| compound | space group | functional | result |
|---|---|---|---|
| SrAgBi | No. 194 | r²SCAN+rVV10 | energy above hull 0.0 meV/atom; cohesive energy 3.27 eV/atom; states at Fermi level 0.01 per eV per atom; unenhanced Sommerfeld coefficient 0.06 mJ/(mol K²); density 7.58 g/cm³; formation energy with spin-orbit coupling -0.693 eV/atom |
| NaCu4S4 | No. 164 | r²SCAN | energy above hull 8 meV/atom; cohesive energy 3.64 eV/atom; states at Fermi level 0.24 per eV per atom; unenhanced Sommerfeld coefficient 5.22 mJ/(mol K²); density 4.46 g/cm³ |
| HfNbInC | No. 164 | PBEsol+DMFT | electronic heat capacity coefficient γ 2.284 mJ/(mol K²) |
| Ba3Si4 | Immm | r²SCAN | energy above hull 19 meV/atom; cohesive energy 4.03 eV/atom; states at Fermi level 0.54 per eV per atom; unenhanced Sommerfeld coefficient 8.96 mJ/(mol K²); density 4.35 g/cm³ |